compound, symmetry, method, result
Sr2ZnTeS5, #36, r²SCAN, mean energy of the filled sulfur 3p states measured from the valence band edge -2.25 eV
Sr2Cu3O5, #71, r²SCAN, E_form -1.66 eV per atom